Computed values

TlAlSe2 (I4/mcm), electrons; HSE06 with spin–orbit coupling; Seebeck coefficient (1e+18 cm⁻³ doping, 600 K): -438 uV/K; Seebeck coefficient (1e+19 cm⁻³ doping, 600 K): -247 uV/K; Seebeck coefficient (1e+20 cm⁻³ doping, 600 K): -99 uV/K
Y4AlSb (F-43m); r2SCAN; n(Y 4d) per atom summed over filled states: 2.1; EF-referenced center of mass of the occupied Y 4d partial DOS: -1.51 eV; n(Al 3p) per atom summed over filled states: 2.4; EF-referenced center of mass of the occupied Al 3p partial DOS: -1.74 eV; n(Sb 5s) per atom summed over filled states: 1.5; EF-referenced center of mass of the occupied Sb 5s partial DOS: -9.87 eV
Sc3AlO6 (R-3), 300 K; r2SCAN; cubic anharmonic force as a percentage of the harmonic force at classical thermal displacements: 13; four-phonon scattering as a percentage of all scattering of heat-carrying phonons: 2; coherences' conductivity κC as a percentage of total lattice thermal conductivity: 4
ZrTi5Ru6 (Immm); r2SCAN; stiffness matrix element C11: 359 GPa; stiffness matrix element C12: 119 GPa; stiffness matrix element C13: 186 GPa; stiffness matrix element C22: 426 GPa; stiffness matrix element C23: 117 GPa; stiffness matrix element C33: 359 GPa
CrFe3 (Immm); r2SCAN; n(Cr 3d) per atom summed over filled states: 5.1; EF-referenced center of mass of the occupied Cr 3d partial DOS: -2.93 eV; n(Fe 3d) per atom summed over filled states: 6.7; EF-referenced center of mass of the occupied Fe 3d partial DOS: -2.96 eV
Cd4Te2SeS (I-42m), F on S's site; HSE06; charge-state transition level (+/0) referenced to the VBM: 1.36 eV; charge-state transition level (+/0) under the CBM: 0.01 eV
La3As2Se (Immm), keeping the La3As2S lattice; HSE06 (remark: without LO-TO splitting); highest Γ-point phonon frequency: 182 cm^-1
Y3Mg3PdCuZn (P-6); r2SCAN; stiffness matrix element C11: 90.9 GPa; stiffness matrix element C12: 42.8 GPa; stiffness matrix element C13: 57.3 GPa; stiffness matrix element C33: 84.9 GPa; stiffness matrix element C44: 39.8 GPa
zinc-blende GaSb (F-43m), Zn on Ga's site next to a vacancy of Ga; r2SCAN; minimum energy found with respect to the nearest pair for charge -4 and defect–defect distance 6.13 Å: -0.19 eV
YMnAlS4 (Imma); r2SCAN; largest on-site spin moment (sphere-integrated): 4.38 μ_B; energy by which the best altermagnetic configuration is favored over the best non-altermagnetic one: -8.7 meV per magnetic atom
MnP-type PdSi (Pnma); r2SCAN, from the Fermi surface; mean free-carrier plasma frequency ωpl: 5.43 eV
Rb2CdO2 (Pbcn); r2SCAN; electron m* (∥ c): 0.35 m0; b-axis electron effective mass: 0.39 m0; electron effective mass along the a axis: 0.45 m0
Rb4Mg3VF12 (Im-3m); HSE06; calculated bandgap energy: 4.52 eV
C15 YRh2(110) deposited on orthorhombic Ba2ZnBi2(011); r2SCAN+rVV10 with HSE06 band edges (remark: this method failed a lab check: a barrier's change between two metals on one substrate); Schottky barrier to the conduction band: 0.38 eV; Schottky barrier to the valence band: -0.35 eV
MnPt3Ga (C2/c); r2SCAN; size of the Ga NMR quadrupolar coupling CQ: 10.8 MHz; highest-frequency Ga NQR line: 6.03 MHz
Pt6Cu2Zn (P-31m), (0001) surface; r2SCAN; surface energy σ: 1.05 J/m²
amorphous Hf46Al34La20 oxide; r2SCAN with HSE06's shift (remark: a learned potential made the glass); calculated Tauc optical gap: 5.691 eV; real part of the refractive index at 633 nm: 1.978
Ca3In2Ga3 (Cmcm); r2SCAN; Ca 3d contribution to N(EF) in states per eV per Ca atom: 0.22; In 5s contribution to N(EF) in states per eV per In atom: 0.023; In 5p contribution to N(EF) in states per eV per In atom: 0.14; Ga 4s contribution to N(EF) in states per eV per Ga atom: 0.023; Ga 4p contribution to N(EF) in states per eV per Ga atom: 0.28
CaSc2Te3 (P-3m1); SevenNet-l3i5 (machine-learned potential); bulk modulus K: 52 GPa
BaSrMgSb2 (Cmc2_1); rev-vdW-DF2 (remark: doubtful: it includes the strain energy of another functional's geometry); E_form: -1.00 eV atom⁻¹
C40 moly disilicide(10-10) surface, top layer half a plane of Si, then Mo and, on the other side, top layer half a plane of Si, then Si; r2SCAN; surface energy γ̄ (mean of top and bottom surfaces): 2.29 J/m²; mean direction-averaged surface stress (tensile positive): 2.7 N/m
YPdPb (P-62m); r2SCAN; reflectance at 450 nm: 49 %; reflectance at 550 nm: 46 %; reflectance at 633 nm: 58 %; reflectance at 650 nm: 60 %
C16H14IN3S2 (P1); r2SCAN+rVV10; hole conductivity effective mass (directional harmonic mean): 8.273 m0
Li4UPu3Se8 (R-3m); r2SCAN; energy above the convex hull: 0.0 meV/atom; energy of cohesion: 4.33 eV atom⁻¹; density ρ: 6.91 g/cm^3; formation energy with SOC: -1.707 eV atom⁻¹